rhombohedral WLi2Br6 (space group R-3) | r2SCAN+U+rVV10 | unit-cell volume (hexagonal axes) 693.4 Å³ | number of formula units Z 3
BaCaAgAu<sub>2</sub> (space group No. 119) | PBEsol | unit-cell volume 258.4 Å³ | number of atoms in the cell 10
La2Ge3Si (space group Imm2) | r2SCAN | unit-cell volume 282.6 Å³ | number of formula units Z 2
BaSrAu<sub>2</sub>S<sub>2</sub>Cl<sub>2</sub> (space group No. 99) | PET-MAD-S 1.6 (machine-learned potential) | unit-cell volume 197.0 Å³ | number of formula units Z 1 | volume per atom 24.63 Å³